DFT results

When SnGeO4 (Pmn21) is calculated with r2SCAN meta-GGA, the volume of the unit cell is 128.0 Å³, the number of formula units Z is 2 and the volume per atom is 10.67 Å³.
When NiPoI$_{6}$ (R3) is calculated with r2SCAN+rVV10, the conventional cell volume (hexagonal axes, 24 atoms) is 909.6 Å³.
We ran r2SCAN+rVV10 on GeBrF$_{5}$ (C2/c) and found that its cell volume is 447.2 Å³ and its number of atoms in the cell is 28.
We ran r2SCAN meta-GGA on Ta$_{4}$WRu (P4/mmm) and found that its unit cell volume is 101.2 Å³, its number of atoms in the cell is 6 and its volume per atom is 16.86 Å³.